DFT results

Si migration by the interstitial mechanism in HfZrO4 (space group Pc) (ordered ferroelectric, charge +4) was studied in r2SCAN, where its energy barrier for migration along [1 0 0] equals 1.88 eV, its activation barrier for migration along the (0 1 0) plane (upper bound) equals 2.44 eV and its migration barrier ΔEm in all three dimensions (upper limit) equals 3.59 eV.
Diffusion of interstitial molybdenum in zinc-blende boron nitride (charge state +2) was studied in RPA+ on HSE06's orbitals (remark: this method missed its lab check), where its 3D migration barrier equals 1.73 eV.